With r2SCAN+SOC, we obtain for Cu2BeSnS4 (I-42m) (remark: The undoped crystal's own electrons and holes change the coefficient by 10 μV/K or more up to 10¹⁹ per cm³ at 600 K and up to 10²⁰ at 900 K, and the second set's often at heavier doping and lower temperature too. Those values, of which some even have their sign reversed, hang on the gap, and on giving electrons and holes the same relaxation time. r2SCAN usually makes a gap too narrow. HSE06 gives these bands a gap of 1.16 eV) a Seebeck coefficient Sa of the undoped material at 300 K of -365 uV/K, a Seebeck coefficient Sa of the undoped material at 600 K of -212 uV/K, a Seebeck coefficient Sa of the undoped material at 900 K of -172 uV/K, a thermopower S (undoped, c direction, 300 K) of -147 uV/K, a thermopower S (undoped, c direction, 600 K) of 7 uV/K and a thermopower S (undoped, c direction, 900 K) of 86 uV/K.
Calculations on AsTeSe (C2/m, No. 12) with HSE06+SOC yield a Seebeck coefficient along the maximum-conductivity direction at zero doping and T = 300 K of 291 uV/K, a Seebeck coefficient along the maximum-conductivity direction at zero doping and T = 600 K of 236 uV/K, a Seebeck coefficient along the maximum-conductivity direction at zero doping and T = 900 K of 196 uV/K, a zero-doping Seebeck coefficient at 600 K in the second most conductive principal direction of 59 uV/K and a zero-doping Seebeck coefficient at 900 K in the second most conductive principal direction of 113 uV/K.
With HSE06+SOC, we obtain for Sr₂ZnSbN (P2₁/m, No. 11) a Seebeck coefficient along the maximum-conductivity direction at zero doping and T = 600 K of 672 uV/K, a Seebeck coefficient along the maximum-conductivity direction at zero doping and T = 900 K of 477 uV/K, a zero-doping Seebeck coefficient at 600 K in the second most conductive principal direction of -310 uV/K, a zero-doping Seebeck coefficient at 900 K in the second most conductive principal direction of -205 uV/K, an intrinsic S at T = 600 K along the principal axis with the smallest σ of 46 uV/K and an intrinsic S at T = 900 K along the principal axis with the smallest σ of -14 uV/K.
Calculations on Ir₄Si₅ (P2₁/m, No. 11) with r2SCAN+SOC (remark: The undoped crystal's own electrons and holes change the coefficient by 10 μV/K or more up to 10²¹ per cm³ at 300 K, up to 10²¹ at 600 K and up to 10²¹ at 900 K, and the second set's often at heavier doping and lower temperature too. Those values, of which some even have their sign reversed, hang on the overlap, and on giving electrons and holes the same relaxation time. HSE06 gives these bands no gap) yield a S_undoped(300 K) of -1 uV/K, a S_undoped(600 K) of -3 uV/K and a S_undoped(900 K) of -4 uV/K.
Calculations on MgIn2SnAs4 (I-42m) with HSE06+SOC yield a S_undoped(600 K) of -534 uV/K and a S_undoped(900 K) of -342 uV/K.
With HSE06+SOC, we obtain for ZrBeSi (P6₃/mmc, No. 194) a S_undoped(300 K) of -14 uV/K, a S_undoped(600 K) of -16 uV/K and a S_undoped(900 K) of -17 uV/K.
With HSE06+SOC, we obtain for Tl3BSe3 (P21/m) a Seebeck coefficient along the maximum-conductivity direction at zero doping and T = 600 K of -299 uV/K, a Seebeck coefficient along the maximum-conductivity direction at zero doping and T = 900 K of -249 uV/K, a zero-doping Seebeck coefficient at 600 K in the second most conductive principal direction of 196 uV/K, a zero-doping Seebeck coefficient at 900 K in the second most conductive principal direction of 160 uV/K, an intrinsic S at T = 600 K along the principal axis with the smallest σ of -442 uV/K and an intrinsic S at T = 900 K along the principal axis with the smallest σ of -299 uV/K.
Calculations on MgIn₂Te₂Se₂ (C2, No. 5) with r2SCAN+SOC yield a Seebeck coefficient along the maximum-conductivity direction at zero doping and T = 900 K of -72 uV/K, a zero-doping Seebeck coefficient at 900 K in the second most conductive principal direction of -616 uV/K and an intrinsic S at T = 900 K along the principal axis with the smallest σ of -790 uV/K.
With r2SCAN+SOC, we obtain for AuInS (P2₁/c, No. 14) (remark: The undoped crystal's own electrons and holes change the coefficient by 10 μV/K or more up to 10¹⁸ per cm³ at 900 K, and the second set's often at heavier doping and lower temperature too. Those values hang on the gap, and on giving electrons and holes the same relaxation time. r2SCAN usually makes a gap too narrow. HSE06 gives these bands a gap of 1.37 eV) a Seebeck coefficient along the maximum-conductivity direction at zero doping and T = 600 K of 402 uV/K, a Seebeck coefficient along the maximum-conductivity direction at zero doping and T = 900 K of 168 uV/K, a zero-doping Seebeck coefficient at 600 K in the second most conductive principal direction of 59 uV/K, a zero-doping Seebeck coefficient at 900 K in the second most conductive principal direction of -110 uV/K, an intrinsic S at T = 600 K along the principal axis with the smallest σ of -870 uV/K and an intrinsic S at T = 900 K along the principal axis with the smallest σ of -602 uV/K.
Calculations on LiSr₂Si₃ (Fddd, No. 70) with r2SCAN+SOC (remark: The undoped crystal's own electrons and holes change the coefficient by 10 μV/K or more up to 10²⁰ per cm³ at 300 K, up to 10²⁰ at 600 K and up to 10²¹ at 900 K, and the second set's often at heavier doping and lower temperature too. Those values, of which some even have their sign reversed, hang on the gap, and on giving electrons and holes the same relaxation time. r2SCAN usually makes a gap too narrow. HSE06 gives these bands no gap) yield a S_undoped(300 K) of 23 uV/K, a S_undoped(600 K) of -21 uV/K and a S_undoped(900 K) of -46 uV/K.
Calculations on AgBiCr2O8 (I-4) with r2SCAN+SOC (remark: The undoped crystal's own electrons and holes change the coefficient by 10 μV/K or more up to 10¹⁹ per cm³ at 900 K, and the second set's often at heavier doping and lower temperature too. Those values hang on the gap, and on giving electrons and holes the same relaxation time. r2SCAN usually makes a gap too narrow. HSE06 gives these bands a gap of 2.28 eV; The holes are so heavy that they may hop rather than move in bands, which the calculation assumes) yield a Seebeck coefficient Sa of the undoped material at 900 K of -553 uV/K and a thermopower S (undoped, c direction, 900 K) of -544 uV/K.
Calculations on Cu₂HgSiTe₂S₂ (C2, No. 5) with HSE06+SOC yield a Seebeck coefficient along the maximum-conductivity direction at zero doping and T = 600 K of -117 uV/K, a Seebeck coefficient along the maximum-conductivity direction at zero doping and T = 900 K of -205 uV/K, a zero-doping Seebeck coefficient at 600 K in the second most conductive principal direction of -460 uV/K, a zero-doping Seebeck coefficient at 900 K in the second most conductive principal direction of -326 uV/K, an intrinsic S at T = 600 K along the principal axis with the smallest σ of -658 uV/K and an intrinsic S at T = 900 K along the principal axis with the smallest σ of -362 uV/K.
With HSE06+SOC, we obtain for BaAg2TiSe3S (P1) a Seebeck coefficient along the maximum-conductivity direction at zero doping and T = 900 K of 510 uV/K, a zero-doping Seebeck coefficient at 900 K in the second most conductive principal direction of 584 uV/K and an intrinsic S at T = 900 K along the principal axis with the smallest σ of 461 uV/K.
With r2SCAN+SOC, we obtain for Ba3LaIrO6 (R-3c) (remark: The holes are so heavy that they may hop rather than move in bands, which the calculation assumes) a Seebeck coefficient Sa of the undoped material at 900 K of -824 uV/K and a thermopower S (undoped, c direction, 900 K) of -999 uV/K.
With r2SCAN+SOC, we obtain for ZrPdGe (Pnma) (remark: The undoped crystal's own electrons and holes change the coefficient by 10 μV/K or more up to 10²⁰ per cm³ at 300 K, up to 10²¹ at 600 K and up to 10²¹ at 900 K, and the second set's often at heavier doping and lower temperature too. Those values, of which some even have their sign reversed, hang on the overlap, and on giving electrons and holes the same relaxation time. HSE06 gives these bands no gap) a Seebeck coefficient Sa of the undoped material at 300 K of 25 uV/K, a Seebeck coefficient Sa of the undoped material at 600 K of 43 uV/K, a Seebeck coefficient Sa of the undoped material at 900 K of 34 uV/K, an intrinsic Sbb(300 K) of -37 uV/K, an intrinsic Sbb(600 K) of -40 uV/K and an intrinsic Sbb(900 K) of -32 uV/K.
With HSE06+SOC, we obtain for Tl2HgSiSe4 (I-42m) a Seebeck coefficient Sa of the undoped material at 600 K of 214 uV/K, a Seebeck coefficient Sa of the undoped material at 900 K of 87 uV/K, a thermopower S (undoped, c direction, 600 K) of -886 uV/K and a thermopower S (undoped, c direction, 900 K) of -614 uV/K.
Calculations on In₂GeSe (I-42d, No. 122) with r2SCAN+SOC (remark: The undoped crystal's own electrons and holes change the coefficient by 10 μV/K or more up to 10¹⁸ per cm³ at 300 K, up to 10¹⁹ at 600 K and up to 10²⁰ at 900 K, and the second set's often at heavier doping and lower temperature too. Those values, of which some even have their sign reversed, hang on the gap, and on giving electrons and holes the same relaxation time. r2SCAN usually makes a gap too narrow. HSE06 gives these bands a gap of 0.43 eV) yield a Seebeck coefficient Sa of the undoped material at 300 K of -200 uV/K, a Seebeck coefficient Sa of the undoped material at 600 K of -110 uV/K, a Seebeck coefficient Sa of the undoped material at 900 K of -89 uV/K, a thermopower S (undoped, c direction, 300 K) of -199 uV/K, a thermopower S (undoped, c direction, 600 K) of -110 uV/K and a thermopower S (undoped, c direction, 900 K) of -86 uV/K.
With r2SCAN+SOC, we obtain for AgGaGeSe₄ (I-4, No. 82) a S_undoped(900 K) of -545 uV/K.
With r2SCAN+SOC, we obtain for Ba3Hf2S7 (I4/mmm) (remark: The undoped crystal's own electrons and holes change the coefficient by 10 μV/K or more up to 10¹⁸ per cm³ at 900 K, and the second set's often at heavier doping and lower temperature too. Those values hang on the gap, and on giving electrons and holes the same relaxation time. r2SCAN usually makes a gap too narrow. HSE06 gives these bands a gap of 1.49 eV) a S_undoped(600 K) of -673 uV/K and a S_undoped(900 K) of -474 uV/K.
With r2SCAN+SOC, we obtain for Zn4Se3S (R3m) a Seebeck coefficient Sa of the undoped material at 900 K of -646 uV/K and a thermopower S (undoped, c direction, 900 K) of -974 uV/K.
With HSE06+SOC, we obtain for LaRhC₂ (P4₁, No. 76) a S_undoped(300 K) of 68 uV/K, a S_undoped(600 K) of 58 uV/K and a S_undoped(900 K) of 43 uV/K.
With HSE06+SOC, we obtain for Cu2ZnSiTeSe3 (Cm) a S_undoped(900 K) of -390 uV/K.
Calculations on Sr₆P₃N (R-3, No. 148) with r2SCAN+SOC (remark: The undoped crystal's own electrons and holes change the coefficient by 10 μV/K or more up to 10¹⁸ per cm³ at 900 K, and the second set's often at heavier doping and lower temperature too. Those values hang on the gap, and on giving electrons and holes the same relaxation time. r2SCAN usually makes a gap too narrow; The holes are so heavy that they may hop rather than move in bands, which the calculation assumes) yield a Seebeck coefficient Sa of the undoped material at 900 K of -632 uV/K and a thermopower S (undoped, c direction, 900 K) of -656 uV/K.
With r2SCAN+SOC, we obtain for SmAlGe (I4₁md, No. 109) (remark: The undoped crystal's own electrons and holes change the coefficient by 10 μV/K or more up to 10²⁰ per cm³ at 300 K, up to 10²⁰ at 600 K and up to 10²¹ at 900 K, and the second set's often at heavier doping and lower temperature too. Those values, of which some even have their sign reversed, hang on the overlap, and on giving electrons and holes the same relaxation time. r2SCAN can close a real gap. In the DFT code and without spin-orbit coupling, HSE06 gives these bands no gap) a Seebeck coefficient Sa of the undoped material at 300 K of -2 uV/K, a Seebeck coefficient Sa of the undoped material at 600 K of 1 uV/K, a Seebeck coefficient Sa of the undoped material at 900 K of 1 uV/K, a thermopower S (undoped, c direction, 300 K) of -7 uV/K, a thermopower S (undoped, c direction, 600 K) of 13 uV/K and a thermopower S (undoped, c direction, 900 K) of 10 uV/K.
With r2SCAN+SOC, we obtain for HgCd₂Te₃ (Cmc2₁, No. 36) (remark: The undoped crystal's own electrons and holes change the coefficient by 10 μV/K or more up to 10¹⁸ per cm³ at 600 K and up to 10¹⁹ at 900 K, and the second set's often at heavier doping and lower temperature too. Those values, of which some even have their sign reversed, hang on the gap, and on giving electrons and holes the same relaxation time. r2SCAN usually makes a gap too narrow. HSE06 gives these bands a gap of 0.76 eV) a thermopower S (undoped, c direction, 300 K) of -682 uV/K, a thermopower S (undoped, c direction, 600 K) of -334 uV/K and a thermopower S (undoped, c direction, 900 K) of -224 uV/K.
With r2SCAN+SOC, we obtain for CuCd₂GaS₄ (Cm, No. 8) (remark: The undoped crystal's own electrons and holes change the coefficient by 10 μV/K or more up to 10¹⁸ per cm³ at 300 K, up to 10¹⁹ at 600 K and up to 10²⁰ at 900 K, and the second set's often at heavier doping and lower temperature too. Those values, of which some even have their sign reversed, hang on the gap, and on giving electrons and holes the same relaxation time. r2SCAN usually makes a gap too narrow. HSE06 gives these bands a gap of 1.13 eV) a Seebeck coefficient along the maximum-conductivity direction at zero doping and T = 300 K of -154 uV/K, a Seebeck coefficient along the maximum-conductivity direction at zero doping and T = 600 K of -78 uV/K, a Seebeck coefficient along the maximum-conductivity direction at zero doping and T = 900 K of -66 uV/K, a zero-doping Seebeck coefficient at 300 K in the second most conductive principal direction of -420 uV/K, a zero-doping Seebeck coefficient at 600 K in the second most conductive principal direction of -242 uV/K and a zero-doping Seebeck coefficient at 900 K in the second most conductive principal direction of -195 uV/K.
Calculations on Ag₂HgSiS₄ (I-42m, No. 121) with r2SCAN+SOC (remark: The undoped crystal's own electrons and holes change the coefficient by 10 μV/K or more up to 10¹⁹ per cm³ at 900 K, and the second set's often at heavier doping and lower temperature too. Those values hang on the gap, and on giving electrons and holes the same relaxation time. r2SCAN usually makes a gap too narrow. HSE06 gives these bands a gap of 1.53 eV) yield a S_undoped(600 K) of -457 uV/K and a S_undoped(900 K) of -322 uV/K.
Calculations on Sn4TeS3 (Pm) with r2SCAN+SOC (remark: The undoped crystal's own electrons and holes change the coefficient by 10 μV/K or more up to 10¹⁸ per cm³ at 600 K and up to 10¹⁹ at 900 K, and the second set's often at heavier doping and lower temperature too. Those values hang on the gap, and on giving electrons and holes the same relaxation time. r2SCAN usually makes a gap too narrow. HSE06 gives these bands a gap of 0.66 eV) yield a S_undoped(300 K) of 73 uV/K and a S_undoped(600 K) of 50 uV/K.
With r2SCAN+SOC, we obtain for PbSn₃Te₄ (Cmmm, No. 65) (remark: The undoped crystal's own electrons and holes change the coefficient by 10 μV/K or more up to 10¹⁸ per cm³ at 300 K, up to 10¹⁹ at 600 K and up to 10²⁰ at 900 K, and the second set's often at heavier doping and lower temperature too. Those values hang on the gap, and on giving electrons and holes the same relaxation time. r2SCAN usually makes a gap too narrow. HSE06 gives these bands a gap of 0.05 eV) a S_undoped(300 K) of 34 uV/K, a S_undoped(600 K) of 50 uV/K and a S_undoped(900 K) of 68 uV/K.
Calculations on PtHg4 (Im-3m) with HSE06+SOC yield a S_undoped(300 K) of 18 uV/K, a S_undoped(600 K) of 33 uV/K and a S_undoped(900 K) of 41 uV/K.
With r2SCAN+SOC, we obtain for Ba5PtSe4 (I4/mmm) (remark: The undoped crystal's own electrons and holes change the coefficient by 10 μV/K or more up to 10¹⁸ per cm³ at 900 K, and the second set's often at heavier doping and lower temperature too. Those values hang on the gap, and on giving electrons and holes the same relaxation time. r2SCAN usually makes a gap too narrow) a S_undoped(900 K) of -663 uV/K.
Calculations on TaO₂ (Pbca, No. 61) with r2SCAN+SOC (remark: The undoped crystal's own electrons and holes change the coefficient by 10 μV/K or more up to 10²¹ per cm³ at 300 K, up to 10²¹ at 600 K and up to 10²¹ at 900 K, and the second set's often at heavier doping and lower temperature too. Those values, of which some even have their sign reversed, hang on the overlap, and on giving electrons and holes the same relaxation time. r2SCAN can close a real gap) yield a thermopower S (undoped, c direction, 300 K) of -92 uV/K, a thermopower S (undoped, c direction, 600 K) of -108 uV/K and a thermopower S (undoped, c direction, 900 K) of -111 uV/K.